First-principles data

When Pb2H7NS (space group Cc) is calculated with B1WC, the calculated E_g^dir is 2.512 eV.
When La₅Ni₂Cu₅ (space group #12) is calculated with DFT (r2SCAN), the zz component of the Ni electric-field-gradient tensor in its principal axis system is 5.24 ×10²¹ V/m², the asymmetry parameter η of the Ni EFG tensor is 0.40, the absolute value of eQV_zz/h at the nickel nucleus is 20.5 MHz and the position of the highest-frequency peak in the nickel NQR spectrum is 10.5 MHz.
When Rb2Li3I5 (space group C2/m) is calculated with r2SCAN+rVV10, the m*_DOS (electrons) is 0.32 mₑ, the effective density of states in the conduction band at 300 K is 4.5e+18 cm^-3, the E_CB2 − E_CB1 is 0.88 eV, the m_h* is 1.4 mₑ, the DOS effective mass m*_DOS (holes) is 1.8 mₑ and the hole effective density of states (Nv) at 300 K is 6e+19 cm^-3.
We ran r2SCAN with HSE06 band edges on P on Si's site in Bi2SiO5 (space group Cmc21) (in the growth that favours it most) and found that its charge-state +1 formation energy (E_F at the VB maximum) is -1.76 eV and its charge-state -1 formation energy (E_F at the VB maximum) is 5.75 eV.